DFT results

Cu1 P1 Se1 (Pnma), absolute temperature 300 K by r2SCAN → ω at 50% κph accumulation 47 cm-1, ω at 90% κph accumulation 118 cm-1
magnesium manganese(III) oxide (Imma), absolute temperature 300 K by r2SCAN+U → ω at 50% κph accumulation 87 cm-1, ω at 90% κph accumulation 243 cm-1
Cd2 Na14 O9 (P-3), absolute temperature 300 K by r2SCAN → ω at 50% κph accumulation 46 cm-1, ω at 90% κph accumulation 110 cm-1
Hf1 In1 O6 Ta1 (P-31c), absolute temperature 600 K by r2SCAN → ω at 50% κph accumulation 51 cm-1, ω at 90% κph accumulation 197 cm-1
KYP4O12 (C2/c), at 300 K by r2SCAN → ω at 50% κph accumulation 64 cm-1, ω at 90% κph accumulation 454 cm-1
Y2Ru2O7 (Fd-3m), at 600 K by r2SCAN → ω at 50% κph accumulation 59 cm-1, ω at 90% κph accumulation 189 cm-1
Co3 Cr1 Mg2 S8 (R-3m), absolute temperature 600 K by r2SCAN → ω at 50% κph accumulation 66 cm-1, ω at 90% κph accumulation 186 cm-1
ordered Cu3Ta0.5Nb0.5Se4 (F-43m), absolute temperature 600 K by r2SCAN → ω at 50% κph accumulation 26 cm-1, ω at 90% κph accumulation 56 cm-1
In1 S1 Se1 (P21/c), absolute temperature 600 K by r2SCAN+rVV10 → ω at 50% κph accumulation 31 cm-1, ω at 90% κph accumulation 84 cm-1
O12 Sc6 Te1 (R-3), absolute temperature 300 K by r2SCAN → ω at 50% κph accumulation 77 cm-1, ω at 90% κph accumulation 238 cm-1
Ba1 Cr1 O8 P2 (C2/m), absolute temperature 600 K by r2SCAN+U → ω at 50% κph accumulation 99 cm-1, ω at 90% κph accumulation 411 cm-1
KBa4Sb3O (I4/mcm), at 600 K by r2SCAN+rVV10 → ω at 50% κph accumulation 27 cm-1, ω at 90% κph accumulation 90 cm-1